Calculated properties

trigonal ordered Cd₀.₂Zn₀.₈S(101̄0) surface in P3m1, no. 156, Cd₂Zn₃S₅ termination above Zn₅S₅, from the bulk band edges / hybrid DFT (HSE06) / conduction band minimum below the vacuum level 3.66 eV
tetragonal Li₂BaSiTe₄(1 0 0) surface in I4̄2m, no. 121, 3.7 Å film / SOGGA / conduction band minimum below the vacuum level 3.57 eV
Cd5S2Se3 in I-4m2, (100) surface, 6.3 Å film / DFT (PBEsol) / conduction band minimum below the vacuum level 4.15 eV
BaLaAlTe4 in P21/m, (010) surface, ending in Te over BaLaAlTe2, from the bulk band edges / r²SCAN+rVV10 / conduction band minimum below the vacuum level 4.18 eV
tetragonal Ag₂Cu₂O₃(1 0 1) surface in I4₁/amd, no. 141, 2 O termination above AgCu₃, from the bulk band edges / DFT (r2SCAN) / conduction band minimum below the vacuum level 4.79 eV
orthorhombic TiGeO₄(1 1 0) surface in Cmmm, no. 65, O termination above Ge, from the bulk band edges / DFT (r2SCAN) / conduction band minimum below the vacuum level 6.83 eV
monoclinic RbMnP₂O₇(0 0 1) surface in P2₁/c, no. 14, half a plane of O termination above O, Rb, P, PO, O, Mn₂O₆, O, PO, P, Rb, O and 2 O, from the bulk band edges / hybrid DFT (HSE06) / conduction band minimum below the vacuum level 5.04 eV
Zn5S2SeTe2 in R3m, (11-20) surface, 8.1 Å film / N12 / conduction band minimum below the vacuum level 3.27 eV
cubic K₂SiF₆(3 3 1) surface in Fm3̄m, no. 225, 2 F termination above KF, from the bulk band edges / hybrid DFT (HSE06) / conduction band minimum below the vacuum level 0.18 eV
C2H3KS3 in P21/c, (001) surface, ending in S over H, from the bulk band edges / r²SCAN+rVV10 / conduction band minimum below the vacuum level 3.05 eV
tetragonal GaCrTeO₆(1 0 1) surface in P4₂nm, no. 102, O termination above Cr, from the bulk band edges / hybrid DFT (HSE06) / conduction band minimum below the vacuum level 3.73 eV
6-MnP₄(0 0 1) surface, P termination above P and Mn, from the bulk band edges / hybrid DFT (HSE06) / conduction band minimum below the vacuum level 4.23 eV